When TlMnInCl₄ (P2₁/m) is calculated with r²SCAN+U+rVV10, the cell volume V (Z = 2) is 400.4 Å³ and the volume per atom is 28.60 Å³. When Sr₃Sn₂GeTe₆ (Pm) is calculated with rev-vdW-DF2, the unit-cell volume (Z = 1) is 417.2 Å³ and the volume per atom is 34.77 Å³. We ran r²SCANh on FeVO₄ (Cc) and found that its unit cell volume is 248.2 Å³ and its number of atoms in the cell is 24. When Co₂Ag₅Al (P4mm) is calculated with EAM (force field), the cell volume (8 atoms) is 124.7 Å³ and the volume per atom is 15.59 Å³. When Mn2CoPd (P4/mmm) is calculated with PBEsol, the volume of the conventional unit cell is 51.55 Å³ and the number of formula units Z is 1. We ran r²SCAN+rVV10 on Cu₂CdSiS₄ (I-42m) and found that its unit cell volume (Z = 2) is 301.1 Å³ and its volume per atom is 18.82 Å³. We ran r²SCAN on MgZnO₂ (C2/m) and found that its cell volume (24 atoms) is 228.3 Å³. We ran SevenNet-l3i5 (machine-learned potential) on BaInAl₂Ge (Imm2) and found that its unit-cell volume is 251.0 Å³ and its number of atoms in the cell is 10. We ran r²SCANh on PbZn₇In₁₆O₃₂ (P-43m) and found that its unit-cell volume (56 atoms) is 721.8 Å³ and its volume per atom is 12.89 Å³. We ran PBE+U on LiNi₂FeO₄ (P-42₁m) and found that its unit cell volume (Z = 2) is 180.0 Å³. When BaPtSnGe₂ (I4mm) is calculated with PBEsol, the volume of the conventional unit cell (10 atoms) is 229.0 Å³ and the volume per atom is 22.90 Å³. We ran r²SCAN on KRbSn₂O₃ (R-3m) and found that its unit cell volume (hexagonal axes, Z = 3) is 470.6 Å³. We ran vdW-DF2 on BaAl₂Te₄ (Cccm) and found that its cell volume (Z = 4) is 1110 Å³. When TaV5Rh2 (P-4m2) is calculated with rVV10, the conventional cell volume is 116.3 Å³ and the number of atoms in the cell is 8. We ran PBE on Ti₂WOs₃Si₃ (Cm) and found that its cell volume (Z = 4) is 516.6 Å³. When YPdGa (Pnma) is calculated with r²SCAN+rVV10, the conventional cell volume is 232.3 Å³ and the number of atoms in the cell is 12. When TiFeIrSi (F-43m) is calculated with r²SCAN, the unit-cell volume (Z = 4) is 207.4 Å³ and the volume per atom is 12.96 Å³. When Ir₂Os₃ReO₁₂ (P2/m) is calculated with PBEsol, the unit-cell volume is 190.6 Å³ and the number of atoms in the cell is 18. When BaCaS₂O₈ (R-3) is calculated with r²SCAN+D4, the volume of the conventional unit cell (hexagonal axes) is 493.3 Å³ and the number of formula units Z is 3. When Rh3Si (Pmma) is calculated with r²SCAN, the volume of the unit cell (Z = 4) is 214.7 Å³. When CoIr₂Si₆ (Immm) is calculated with PET-OMat-S (machine-learned potential), the volume of the unit cell is 265.2 Å³ and the number of formula units Z is 2. We ran r²SCAN+rVV10 on defect chalcopyrite ZnIn₂Se₄ and found that its unit cell volume (Z = 2) is 375.1 Å³. We ran r²SCAN on Ti4Ir2In5 (P2/m) and found that its cell volume V (11 atoms) is 207.4 Å³. We ran r²SCAN on NiHg (Pm-3m) and found that its volume of the unit cell is 30.10 Å³ and its number of formula units Z is 1. When Sc₃ZrTi₂Co₆ (Cmmm) is calculated with PET-OMat-S (machine-learned potential), the conventional cell volume (24 atoms) is 355.5 Å³. We ran r²SCAN on Sn (Pm-3m) and found that its unit cell volume (1 atom) is 28.60 Å³ and its volume per atom is 28.60 Å³. When Hg₂SnSe₄ (Pmn2₁) is calculated with r²SCAN, the cell volume (Z = 2) is 414.8 Å³. When NbCrAlC (P-6m2) is calculated with PET-OMat-S (machine-learned potential), the cell volume (8 atoms) is 105.1 Å³ and the volume per atom is 13.13 Å³. When FePd₂Rh (I-4m2) is calculated with LDA, the unit cell volume (8 atoms) is 106.3 Å³. We ran r²SCAN+rVV10 on CuTaF₈ (C2/m) and found that its unit cell volume is 242.4 Å³, its number of atoms in the cell is 20 and its volume per atom is 12.12 Å³. When LaMgTiN₃ (Pnma) is calculated with r²SCAN, the cell volume is 356.4 Å³, the number of formula units Z is 4 and the volume per atom is 14.85 Å³. When Cs₂TeCl₃Br₃ (R3m) is calculated with PET-OMAD-S+D3(BJ) (machine-learned potential), the cell volume V (hexagonal axes) is 839.0 Å³ and the number of formula units Z is 3.